Simulation summary

wurtz-stannite HgCu2SiS4; DFT-r2SCAN; electronic band gap at room temperature from the r2SCAN meta-GGA: 0.61 eV